{"compound": "ScIr₂Cd intermetallic", "space_group": "Fm3̄m", "method": "DFT-PBEsol", "elastic constant C44 [GPa]": 108.4, "Poisson's ratio (Hill average)": 0.347, "longitudinal speed of sound in a polycrystal [km/s]": 4.447, "transverse speed of sound in a polycrystal [km/s]": 2.154, "elastic Debye temperature [K]": 284.6}
{"compound": "NbRh3Ga2", "space_group": "P4/mmm", "system": "on the lattice of VRh3Ga2", "method": "DFT-PBEsol", "lowest optical phonon at the zone centre (negative if imaginary) [cm⁻¹]": 109.2}
{"compound": "gold niobium nitride AuNbN₂", "space_group": "R3̄m", "method": "DFT-HSE06", "calculated least direct gap [eV]": 0.71}
{"compound": "SrSc₂O₄ (strontium scandate)", "space_group": "Cmcm", "method": "DFT-r2SCAN", "energy above hull [meV/atom]": 32, "cohesive energy [eV/atom]": 6.65, "density [g/cm³]": 4.56, "experiment": "SrSc2O4 (Pnma): density 4.59 g/cm³"}
{"compound": "buckhornite (AuBiPb₂Te₂S₃)", "method": "r2SCAN+rVV10", "interband ε2 (0.5 eV)": 0.11, "interband ε2 (0.75 eV)": 0.69, "interband ε2 (1 eV)": 12, "interband ε2 (1.25 eV)": 17, "interband ε2 (1.5 eV)": 8.4, "interband ε2 (2 eV)": 8.1}
{"compound": "silver tin antimonide AgSnSb", "space_group": "F4̄3m", "system": "+2.25% uniaxial strain along [001], other dimensions held", "method": "DFT-r2SCAN", "lowest optical phonon at the zone centre (negative if imaginary) [cm⁻¹]": 11.10}
{"compound": "hafnium niobium telluride HfNb₂Te₆", "space_group": "P3̄1m", "method": "r2SCAN+D3(BJ)", "lowest optical phonon at the zone centre (negative if imaginary) [cm⁻¹]": 76.20}
{"compound": "thallium samarium sulfide TlSmS₂", "space_group": "R3̄m", "method": "r2SCAN+rVV10", "mean phonon frequency (Tl) [cm-1]": 44, "mean phonon frequency (Sm) [cm-1]": 109, "mean phonon frequency (S) [cm-1]": 208}